{"compound": "low quartz (silica)", "system": "Zr–Hf defect pair (Zr_Si–Hf_Si)", "method": "PBE0", "binding energy (positive if they attract) (Hf_Si(0) + Zr_Si(0) → Hf_Si–Zr_Si(0)) [eV]": -0.25, "binding energy (positive if they attract) (Hf_Si(0) + Zr_Si(-1) → Hf_Si–Zr_Si(-1)) [eV]": 0.24}
{"compound": "Ba3InSe4Cl", "space_group": "I4/mcm", "method": "r²SCAN+rVV10", "band centre from the valence band top (filled shells, Se 4p) [eV]": -1.27, "electrons per atom (filled shells, Cl 3p)": 5.8, "band centre from the valence band top (filled shells, Cl 3p) [eV]": -2.97}
{"compound": "K2GeTe4", "space_group": "P21/c", "method": "r²SCAN+rVV10", "nearest neighbours (Ge–Te) [Å]": 2.51, "nearest neighbours (K–Te) [Å]": 3.56}
{"compound": "Y2HfNbN4", "space_group": "P2/m", "method": "r2SCAN", "elastic constant (C11) [GPa]": 420, "elastic constant (C12) [GPa]": 120, "elastic constant (C13) [GPa]": 135, "elastic constant (C22) [GPa]": 429, "elastic constant (C23) [GPa]": 139, "elastic constant (C33) [GPa]": 437}
{"compound": "Ca3WN3", "space_group": "Cmcm", "method": "r2SCAN", "bulk modulus [GPa]": 87}
{"compound": "Ta4Co7Rh", "space_group": "P-1", "method": "PBEsol", "longitudinal speed of sound in a polycrystal [km/s]": 5.418, "transverse speed of sound in a polycrystal [km/s]": 2.757, "elastic Debye temperature [K]": 394.6}
{"compound": "chalcopyrite-type zinc germanium phosphide", "system": "temperature: 300, bands: hse06, carriers: holes, doping: 19", "method": "phonons at Γ and the response to a field (r²SCAN)", "static permittivity, as AMSET was given it": 12.2, "polar phonon's effective energy [meV]": 45}
{"compound": "AlNSBr3", "space_group": "P21/c", "method": "r²SCAN+rVV10", "elastic constant (C46) [GPa]": -0.9}
{"compound": "In4GaSb5", "space_group": "I-4", "method": "PBEsol", "formation energy [eV/atom]": -0.08}
{"compound": "Ta6SnSb", "space_group": "Pm-3", "method": "r2SCAN", "nearest neighbours (Ta–Ta) [Å]": 2.63, "nearest neighbours (Ta–Sb) [Å]": 2.95, "nearest neighbours (Ta–Sn) [Å]": 2.96}
{"compound": "TaNb2B4", "space_group": "Immm", "method": "r2SCAN", "mean Bader charge (Ta) [e]": 1.56, "mean Bader charge (Nb) [e]": 1.07, "mean Bader charge (B) [e]": -0.93}
{"compound": "Ba2OsH6", "space_group": "Fm-3m", "method": "r2SCAN", "lattice constant a [Å]": 8.057, "density [g/cm³]": 5.981, "mean distance to the nearest neighbour [Å]": 1.983, "mean distance from Ba to its 12 nearest neighbours [Å]": 2.862}
{"compound": "CuInAl", "space_group": "P4/nmm", "method": "r2SCAN", "remark": "metallic, and in good metals electrons carry most of the heat", "bulk over shear modulus": 1.82, "longitudinal sound speed [km/s]": 4.90, "transverse sound speed [km/s]": 2.76, "mean sound speed [km/s]": 3.07, "Debye temperature [K]": 348, "minimum lattice thermal conductivity [W/(m K)]": 0.84}
{"compound": "Co2P", "space_group": "Fm-3m", "method": "r2SCAN", "formation energy [eV/atom]": -0.46, "experiment": "Co2P (Pnma): formation enthalpy = -46.9 kcal/mol (298 K)"}
{"compound": "MgSnSb", "space_group": "P21/m", "method": "r²SCAN+rVV10", "mean Bader charge (Mg) [e]": 1.55, "mean Bader charge (Sn) [e]": 0.05, "mean Bader charge (Sb) [e]": -1.60}
{"compound": "Y3Se2S", "space_group": "Immm", "method": "r2SCAN", "colour CIELAB (L*)": 83, "colour CIELAB (a*)": -2, "colour CIELAB (b*)": 37, "colour CIELAB (C*)": 37}
{"compound": "KMnMo2O8", "space_group": "P-1", "method": "r²SCAN+U", "electrons per atom (filled shells, O 2p)": 4.8, "band centre from the valence band top (filled shells, O 2p) [eV]": -2.83}
{"compound": "YZrRu2", "space_group": "P4/mmm", "system": "single iron impurity atom", "method": "r2SCAN", "heat of solution of Fe [eV]": 1.02, "heat of solution of Fe at saturation [eV]": 1.02, "change of volume by one atom of Fe [Å³]": 1.5}
{"compound": "Rb2ThF6", "space_group": "P-62m", "system": "native F interstitial", "method": "HSE06", "transition level above valence band (+1/0) [eV]": 0.92, "transition level below conduction band (+1/0) [eV]": 7.81, "transition level above valence band (0/-1) [eV]": 2.08, "transition level below conduction band (0/-1) [eV]": 6.64}
{"compound": "MgAu2Zn2", "space_group": "I4/mmm", "method": "r2SCAN", "absorption of a small sphere in water (400 to 700 nm) [μm²/μm³]": 16, "absorption of a small sphere in water (700 to 1350 nm) [μm²/μm³]": 2.6}
{"compound": "IrGe2", "space_group": "Fm-3m", "method": "rev-vdW-DF2", "density of states within about 0.4 eV of the Fermi level [states/eV per atom]": 0.469}
{"compound": "Mg2Lu2Zr", "space_group": "I4/mmm", "method": "PBEsol", "density of states within about 0.2 eV of the Fermi level [states/eV per atom]": 0.848, "shear modulus (Hill average) [GPa]": 33.71, "Young's modulus (Hill average) [GPa]": 83.04, "elastic constant C11 [GPa]": 99.41, "elastic constant C12 [GPa]": 17.29, "elastic constant C13 [GPa]": 39.33}
{"compound": "Zn2AuSbO6", "space_group": "P21/c", "method": "r²SCAN+rVV10", "formation energy [eV/atom]": -1.26}
{"compound": "AuGa2", "space_group": "Fm-3m", "method": "r2SCAN", "permittivity at 633 nm (ε1)": -3.0, "permittivity at 633 nm (ε2)": 19}